DFT results

compound; symmetry; method; magnetic hardness parameter; bound on the energy product [kJ/m³]; spin magnetisation [T]
Mn3Rh5; Amm2; r²SCAN + spin-orbit coupling; 1.75; 25; 0.35
monoclinic Ni2Pd3Pt2; C2/m; r²SCAN + spin-orbit coupling; 3.66; 39; 0.44